DFT results

[r2SCAN+rVV10 with HSE06 band edges] Cu(111)/B2O3(01-11) (remark: this method failed a lab check: a barrier's change between two metals on one substrate): electron barrier = 2.81 eV, hole barrier = 5.71 eV